Computed values

r2SCAN+rVV10 gives Na3CuZn2As3 [P-62m] a cell volume of 191.2 Å³ and a number of formula units Z of 1. r2SCAN gives ω-Nb [P6/mmm, #191] a cell volume (3 atoms) of 55.01 Å³. BLYP+D3(BJ) predicts that Cl$_{6}$CsLiTe [P312, #149] has a conventional cell volume of 291.3 Å³ and a number of formula units Z of 1. PBEsol gives GaLi$_{2}$Rh [F-43m, #216] a cell volume V of 206.9 Å³, a number of atoms in the cell of 16 and a volume per atom of 12.93 Å³. LDA gives As$_{3}$Cd$_{2}$KMg$_{2}$ [R-3m, #166] a unit cell volume (hexagonal axes) of 583.2 Å³ and a number of formula units Z of 3. revPBE predicts that Co$_{3}$PdSi$_{4}$ [Pm, #6] has a unit cell volume (8 atoms) of 102.2 Å³. PBEsol gives ScTeSe [Cmcm] a unit cell volume of 306.2 Å³ and a number of formula units Z of 4. HSE06 gives KNb3O8 [Cmcm] a cell volume of 728.6 Å³, a number of atoms in the cell of 48 and a volume per atom of 15.18 Å³. PET-OMAD-S (machine-learned potential) gives Cu$_{2}$In [P-3m1, #164] a unit cell volume (3 atoms) of 45.68 Å³ and a volume per atom of 15.23 Å³. PBEsol predicts that AlB$_{2}$Ni$_{2}$ [Cmmm, #65] has a cell volume (Z = 2) of 90.89 Å³ and a volume per atom of 9.089 Å³. r2SCAN+rVV10 predicts that C$_{15}$H$_{18}$O$_{3}$S$_{2}$ [Cc, #9] has a unit cell volume of 1430 Å³ and a number of atoms in the cell of 152. MACE-MPA-0 (machine-learned potential) gives ErNiO2 [R-3m] (remark: not the ground state) a volume of the unit cell (hexagonal axes, 12 atoms) of 191.1 Å³.